Computed values

Formula, Theory, Result
Hg in Al18Ga18N36, VASP (PBE+U), level above the valence edge 1.131 eV; barrier to hole capture 0.524 eV; DLTS peak temperature 626 K; luminescence energy 2.86 eV
Ba incorporated in a 4-nanometer Ga₂₂In₁₄N₃₆ film, VASP (HSE06 on PBE+U geometries), level above the valence edge 1.104 eV; log10 of the SRH lifetime -9.39 s; internal quantum efficiency at 1000 A/cm² 2.76 %
strontium–oxygen complex in GaN, VASP (PBE+U), level above the valence edge 0.5334 eV; log10 of the hole capture coefficient -6.50 cm³/s; DLTS peak temperature 246 K; luminescence energy 2.27 eV
Si-doped GaN, VASP (PBE+U), level above the valence edge 1.538 eV; DLTS peak temperature 1120 K; radiative electron capture coefficient 0.177 10⁻¹³ cm³/s
C-doped Al₂₇Ga₃In₆N₃₆, "HSE06 with charge correction, and PBE+U band edges corrected to HSE06", level above the valence edge 1.465 eV
barium–oxygen complex in Al₁Ga₃₄In₁N₃₆, "HSE06 with charge correction, and PBE+U band edges corrected to HSE06", level above the valence edge 0.9035 eV; luminescence energy 1.84 eV
calcium in a 600 nm film of Ga₂₁In₁₅N₃₆ with a doping density of 1×10^17 cm^-3, VASP (PBE+U), level above the valence edge 0.4558 eV; solar efficiency 19.6 %
carbon in a 1000 nm film of Ga₁₉In₁₇N₃₆ with a doping density of 7×10^16 cm^-3, VASP (HSE06 on PBE+U geometries), level above the valence edge 0.9045 eV; log10 of the SRH lifetime -8.73 s; open-circuit voltage 1.22 V; log10 of the dark current -12.5 A/cm²
Ca-doped Al₃Ga₂₇In₆N₃₆, VASP (PBE+U), level above the valence edge 0.5689 eV; log10 of the hole capture coefficient -6.09 cm³/s; DLTS peak temperature 255 K; luminescence energy 1.61 eV
Ca-doped Ga₃₀In₆N₃₆, VASP (PBE+U), level above the valence edge 0.5870 eV; log10 of the hole capture coefficient -5.64 cm³/s; DLTS peak temperature 253 K; luminescence energy 1.49 eV
phosphorus–beryllium complex in Al₆Ga₃₀N₃₆, "HSE06 with charge correction, and PBE+U band edges corrected to HSE06", level above the valence edge 1.339 eV; luminescence energy 1.85 eV
20-nm-thick Ga₁₇In₁₉N₃₆ containing Ba–O pairs, VASP (HSE06 on PBE+U geometries), level above the valence edge 0.6745 eV; barrier to electron capture 0.0922 eV
Mg-doped Al₂₅Ga₅In₆N₃₆, "HSE06 with charge correction, and PBE+U band edges corrected to HSE06", level above the valence edge 0.3414 eV; luminescence energy 2.69 eV
8-nm-thick Ga₂₀In₁₆N₃₆ containing Ca–P pairs, VASP (HSE06 on PBE+U geometries), level above the valence edge 0.8013 eV; barrier to electron capture 0.197 eV; log10 of the SRH lifetime -7.30 s; internal quantum efficiency at 1000 A/cm² 43.3 %
Ba–S in Al12Ga24N36, "HSE06 with charge correction, and PBE+U band edges corrected to HSE06", level above the valence edge 1.344 eV; luminescence energy 1.97 eV
magnesium–phosphorus complex in Ga₃₅In₁N₃₆, VASP (PBE), level above the valence edge 0.5934 eV; DLTS peak temperature 275 K; luminescence energy 2.37 eV; radiative electron capture coefficient 1.53 10⁻¹³ cm³/s
Sr incorporated in a 10-nanometer Ga₁₇In₁₉N₃₆ film, VASP (PBE+U), level above the valence edge 0.7611 eV; barrier to electron capture 0.0756 eV; log10 of the SRH lifetime -9.19 s; internal quantum efficiency at 1000 A/cm² 1.58 %
Ca incorporated in a 8-nanometer Al₂Ga₁₇In₁₇N₃₆ film, VASP (HSE06 on PBE+U geometries), level above the valence edge 0.5499 eV; barrier to electron capture 0.310 eV; log10 of the SRH lifetime -5.80 s; log10 of the internal quantum efficiency at 10 A/cm² 1.89 %
25-nm-thick Ga₂₀In₁₆N₃₆ containing Sr–As pairs, "HSE06 with charge correction, with the valence edge from PBE+U shifted to HSE06", level above the valence edge 1.142 eV